First-principles data

tetragonal V3Nb2Cu15Se20 [P-42m, tetragonal]
functional: r2SCAN shifted to the HSE06 gap
refractive index at 589 nm (across c): 3.38
refractive index at 589 nm (along c): 3.35

Na2CeS3 [C2/m]
functional: r2SCAN shifted to the HSE06 gap
refractive index at 589 nm (perpendicular to the ab plane): 2.43
refractive index at 589 nm (along b): 2.70
refractive index at 589 nm (along a): 2.73

orthorhombic CdHg3Se2Te2 [Pmm2, orthorhombic]
functional: PET-OMat-S (machine-learned potential)
bulk modulus: 37 GPa

rhombohedral LiSr3Be3B3O9F4 [R3m, rhombohedral]
functional: r²SCAN
remark: signs depend on the cell's orientation
Pockels coefficient (r33): -0.90 pm/V
Pockels coefficient (r22): -0.87 pm/V
Pockels coefficient (r13): -0.10 pm/V
Pockels coefficient (r51): -0.08 pm/V

MgPSeS2 [C2/m], interstitial H
functional: r2SCAN+rVV10 with HSE06 band edges
zero phonon line (electron capture at charge 0): 1.88 eV
relaxation energy (electron capture at charge 0): 1.56 eV

trigonal ReTi2 (11-20) [P-3m1, trigonal]
functional: r²SCAN
surface energy: 2.52 J/m²

MgCd2Zn2Se5 [Imm2], on the lattice of MgCd2Zn2S5
functional: GGA-PBEsol
remark: without LO-TO splitting
highest zone-center phonon: 375 cm⁻¹

Nd2ThSi4 [Immm]
functional: r²SCAN
volume: 22.4 Å³ per atom

rhombohedral In2Ti2N [R-3m, rhombohedral]
functional: r²SCAN
bulk modulus: 114 GPa

trigonal Ta6C5 [P3_112, trigonal]
functional: r²SCAN
formation energy: -0.72 eV per atom

orthorhombic FeHfH [Pmma, orthorhombic]
functional: SevenNet-l3i5 (machine-learned potential)
volume: 10.9 Å³ per atom

orthorhombic Nb2SrO4 [Pbcm, orthorhombic], Cl_O, Wyck. 4d, x/a = 0.49, y/b = 0.65, z/c = 0.25
functional: HSE
remark: further charges may be stable
transition level above valence band (+1/0): 0.77 eV
transition level below conduction band (+1/0): 1.13 eV
transition level above valence band (0/-1): 0.90 eV
transition level below conduction band (0/-1): 0.99 eV